Simulation summary

Within HSE06, chalcopyrite ZnSnP2 [I-42d] is found to have a NAC-corrected ω_max at Γ of 368 cm⁻¹. monoclinic FePS3 [C2/m, #12] was studied in PBEsol (remark: the same as without the splitting, since it is a metal in PBEsol), where its NAC-corrected ω_max at Γ equals 504 cm⁻¹. Within r2SCAN+U, LiNiPO4 [Pnma] (remark: with HSE06's ε∞) is found to have a NAC-corrected ω_max at Γ of 1179 cm⁻¹.